Computed values

ordered Sr$_{0.5}$Ca$_{0.5}$RuSi (P4mm, tetragonal) / r2SCAN / volume of the unit cell 129.2 Å³ / number of atoms in the cell 6